[r2SCAN] Ba4Cu3Au (Pmm2): energy above the convex hull = 50 meV/atom, atomisation energy per atom = 3.09 eV/atom, total DOS at the Fermi energy = 0.71 per eV per atom, bare Sommerfeld coefficient = 13.36 mJ/(mol K²), density ρ = 5.81 g/cm³, formation energy E_f calculated with spin–orbit coupling (SOC) = -0.185 eV/atom
[r²SCAN+rVV10] Li2TeO3 (C2/c): constant-volume heat capacity (Cv, 50 K) = 18.6 J/(mol K), constant-volume heat capacity (Cv, 100 K) = 43.2 J/(mol K), constant-volume heat capacity (Cv, 200 K) = 85.8 J/(mol K), constant-volume heat capacity (Cv, 298 K) = 110.4 J/(mol K), constant-volume heat capacity (Cv, 600 K) = 136.8 J/(mol K), constant-volume heat capacity (Cv, 1000 K) = 144.6 J/(mol K)
[PBEsol+DMFT] Pd2NiSi4 (C2/m): γ = 5.579 mJ/(mol K²)
[PBEsol+DMFT] Ru2Co5, (0001) film, about 14 Å thick ({111} on the underlying cubic axes), with Cu for the outermost Ru: γ = 84.35 mJ/(mol K²)